Computed values

Calculations on rhombohedral Ga₂ZnPtSc₄ in #166 with DFT (r2SCAN) yield a formation energy of -0.8 eV per atom.
With DFT (r2SCAN), we obtain for LiIn in Fd-3m a formation energy of -0.4 eV per atom.
Calculations on cubic GaNiPdSc in #216 with hybrid DFT (HSE06) (remark: doubtful: it includes the strain energy of another functional's geometry) yield a formation energy of -0.8 eV per atom.
Calculations on Cr5Ge3 in I4/mcm with DFT (PBE) yield a formation energy of 0.0 eV per atom.